Computed values

PET-OMAD-S (machine-learned potential) run on GeO5W (I4mm, No. 107) finished: conventional cell volume = 225.7 Å³, number of formula units Z = 2
optB88-vdW run on magnesium carbodiimide (R-3m, No. 166) finished: conventional cell volume (hexagonal axes, Z = 3) = 134.5 Å³
GGA-PBEsol run on CoSbU (F-43m, No. 216) finished: conventional cell volume (12 atoms) = 242.1 Å³
r2SCAN meta-GGA run on PScSiZr (Cmcm, No. 63) finished: conventional cell volume (16 atoms) = 295.2 Å³, volume per atom = 18.45 Å³
PET-MAD-S 1.6 (machine-learned potential) run on α-quartz SiO2 (P3221) finished: conventional cell volume (Z = 3) = 113.8 Å³
r2SCAN+rVV10 run on OTiZr3 (Pm-3m, No. 221) finished: conventional cell volume (5 atoms) = 89.00 Å³, volume per atom = 17.80 Å³
r2SCAN meta-GGA run on Pd3S4Y (Pm-3n, No. 223) finished: conventional cell volume (16 atoms) = 297.0 Å³, volume per atom = 18.56 Å³
r2SCAN meta-GGA run on MgO5PdY2 (Pca21, No. 29) finished: conventional cell volume (Z = 8) = 905.0 Å³
r2SCAN meta-GGA run on L10 CuNi (P4/mmm, No. 123) finished: conventional cell volume (Z = 1) = 21.82 Å³
r2SCAN meta-GGA run on N6W5 (P63/mcm, No. 193) finished: conventional cell volume = 231.2 Å³, number of formula units Z = 2
vdW-DF run on C3Mo2N3Nb4 (P3m1, No. 156) finished: conventional cell volume (Z = 1) = 132.7 Å³
SevenNet-0 (machine-learned potential) run on Rb2NaMnH6 (P-3m1) finished: conventional cell volume (10 atoms) = 180.9 Å³
optB88-vdW run on In3GaTeSe2S (Pm) finished: conventional cell volume = 219.8 Å³, number of formula units Z = 1, volume per atom = 27.48 Å³
r2SCAN+rVV10 run on MgPdTe2 (P4/mmm) finished: conventional cell volume (Z = 1) = 92.68 Å³
r2SCAN meta-GGA run on YNiOs (Imma) finished: conventional cell volume (Z = 4) = 199.2 Å³, volume per atom = 16.60 Å³
PET-OMat-S (machine-learned potential) run on HgMg3S2Se2 (Pmm2, No. 25) finished: conventional cell volume (8 atoms) = 207.0 Å³